HSE06 predicts that the complex formed by O-site N and O-site C (N_O–C_O) in monoclinic ZrO₂ (remark: a level of C_O–N_O may be missing) has a metastable trap level E_t − E_v (0/-1) of 3.56 eV, a metastable trap depth E_c − E_t (0/-1) of 1.65 eV, a metastable trap level E_t − E_v (-1/-2) of 4.16 eV, a metastable trap depth E_c − E_t (-1/-2) of 1.05 eV, a metastable trap level E_t − E_v (-2/-3) of 3.05 eV and a metastable trap depth E_c − E_t (-2/-3) of 2.16 eV.

HSE06 gives Cd vacancy in Mg3CdTe4 [P-43m] a trap level E_t − E_v (-1/-2) of 1.09 eV and a trap depth E_c − E_t (-1/-2) of 1.67 eV.

r2SCAN+rVV10 gives C₆H₇IN₂S [P1̄] a S-site V_zz of -18.9 ×10²¹ V/m², a η of the EFG at S of 0.93, a magnitude of C_Q(S) of 31.7 MHz, a highest S NQR frequency of 18.0 MHz, an I-site V_zz of 5.33 ×10²¹ V/m² and a η of the EFG at I of 0.97.

r2SCAN gives Mg₃Zr₁₃ [Amm2] an elastic constant C11 of 135 GPa, an elastic constant C12 of 47.5 GPa, an elastic constant C13 of 54.4 GPa, an elastic constant C22 of 146 GPa, an elastic constant C23 of 52.6 GPa and an elastic constant C33 of 133 GPa.